## Ca2ZnSb2 (Cmc21, No. 36), mobile holes (h⁺)
r2SCAN with spin–orbit coupling results
remark: The undoped crystal's own electrons and holes change the coefficient by 10 μV/K or more up to 10¹⁸ per cm³ at 600 K and up to 10¹⁹ at 900 K, and the second set's often at heavier doping and lower temperature too. Those values, of which some even have their sign reversed, hang on the gap, and on giving electrons and holes the same relaxation time. r2SCAN usually makes a gap too narrow. HSE06 gives these bands a gap of 0.49 eV
highest power factor over relaxation time (300 K): 3.3 ×10¹⁰ W/(m K² s)
highest power factor over relaxation time (600 K): 10 ×10¹⁰ W/(m K² s)
highest power factor over relaxation time (900 K): 18 ×10¹⁰ W/(m K² s)

## AgZnGaTe3 (Cm, No. 8), n-type conduction
HSE06 with spin–orbit coupling results
highest power factor over relaxation time (300 K): 5.4 ×10¹⁰ W/(m K² s)
highest power factor over relaxation time (600 K): 19 ×10¹⁰ W/(m K² s)
highest power factor over relaxation time (900 K): 34 ×10¹⁰ W/(m K² s)

## Sr2ZnP2 (Cmc21, No. 36), n-type conduction
HSE06 with spin–orbit coupling results
highest power factor over relaxation time (300 K): 6.3 ×10¹⁰ W/(m K² s)
highest power factor over relaxation time (600 K): 18 ×10¹⁰ W/(m K² s)
highest power factor over relaxation time (900 K): 33 ×10¹⁰ W/(m K² s)

## AgTaO3 (P4/mbm, No. 127), mobile holes (h⁺)
HSE06 with spin–orbit coupling results
highest power factor over relaxation time (300 K): 25 ×10¹⁰ W/(m K² s)
highest power factor over relaxation time (600 K): 54 ×10¹⁰ W/(m K² s)
highest power factor over relaxation time (900 K): 61 ×10¹⁰ W/(m K² s)

## La2BiO5 (P21/c, No. 14), mobile holes (h⁺)
r2SCAN with spin–orbit coupling results
remark: The undoped crystal's own electrons and holes change the coefficient by 10 μV/K or more up to 10²⁰ per cm³ at 300 K, up to 10²⁰ at 600 K and up to 10²¹ at 900 K, and the second set's often at heavier doping and lower temperature too. Those values, of which some even have their sign reversed, hang on the gap, and on giving electrons and holes the same relaxation time. r2SCAN usually makes a gap too narrow. HSE06 gives these bands a gap of 0.11 eV
highest power factor over relaxation time (300 K): 7.5 ×10¹⁰ W/(m K² s)
highest power factor over relaxation time (600 K): 9.0 ×10¹⁰ W/(m K² s)
highest power factor over relaxation time (900 K): 7.0 ×10¹⁰ W/(m K² s)

## double perovskite Sr2LaBiO6, n-type conduction
HSE06 with spin–orbit coupling results
highest power factor over relaxation time (with a coefficient of at least 100 microvolt per K, 300 K): 4.5 ×10¹⁰ W/(m K² s)

## beta-NaBH4 (P42/nmc, No. 137), mobile holes (h⁺)
r2SCAN with spin–orbit coupling results
highest power factor over relaxation time (300 K): 13 ×10¹⁰ W/(m K² s)
highest power factor over relaxation time (600 K): 33 ×10¹⁰ W/(m K² s)
highest power factor over relaxation time (900 K): 45 ×10¹⁰ W/(m K² s)

## YCuS2 (P212121), electrons
HSE06 with spin–orbit coupling results
highest power factor over relaxation time (300 K): 8.2 ×10¹⁰ W/(m K² s)
highest power factor over relaxation time (600 K): 26 ×10¹⁰ W/(m K² s)

## CrW3O12 (P1, No. 1), mobile holes (h⁺)
HSE06 with spin–orbit coupling results
highest power factor over relaxation time (300 K): 20 ×10¹⁰ W/(m K² s)
highest power factor over relaxation time (600 K): 42 ×10¹⁰ W/(m K² s)
highest power factor over relaxation time (900 K): 51 ×10¹⁰ W/(m K² s)

## Cu2CdSiSe4 (Pmn21), holes
r2SCAN with spin–orbit coupling results
remark: The undoped crystal's own electrons and holes change the coefficient by 10 μV/K or more up to 10¹⁸ per cm³ at 900 K, and the second set's often at heavier doping and lower temperature too. Those values hang on the gap, and on giving electrons and holes the same relaxation time. r2SCAN usually makes a gap too narrow. HSE06 gives these bands a gap of 1.53 eV
highest power factor over relaxation time (with a coefficient of at least 100 microvolt per K, 300 K): 6.6 ×10¹⁰ W/(m K² s)

## ScNbSi2O8 (I-4m2, No. 119), n-type conduction
r2SCAN with spin–orbit coupling results
highest power factor over relaxation time (300 K): 18 ×10¹⁰ W/(m K² s)
highest power factor over relaxation time (600 K): 29 ×10¹⁰ W/(m K² s)
highest power factor over relaxation time (900 K): 31 ×10¹⁰ W/(m K² s)

## monoclinic Li2ZrO3 (C2/c), electrons
HSE06 with spin–orbit coupling results
highest power factor over relaxation time (300 K): 8.9 ×10¹⁰ W/(m K² s)
highest power factor over relaxation time (600 K): 26 ×10¹⁰ W/(m K² s)
highest power factor over relaxation time (900 K): 44 ×10¹⁰ W/(m K² s)